formula & space group & theory & result \\
\hline
BiSe$_{3}$Ta$_{2}$Te & R3m & r2SCAN+rVV10 & unit cell volume (hexagonal axes, 21 atoms) 507.4 Å³ \\
Rh2GaSn3 & Cmmm & r2SCAN meta-GGA & unit cell volume (Z = 4) 458.4 Å³; volume per atom 19.10 Å³ \\
AgF$_{6}$SnTl & P312 & r2SCAN meta-GGA & unit cell volume (9 atoms) 172.7 Å³; volume per atom 19.19 Å³ \\
IrCo3Al4 & P4/mmm & DFT-LDA & unit cell volume 92.50 Å³; number of formula units Z 1 \\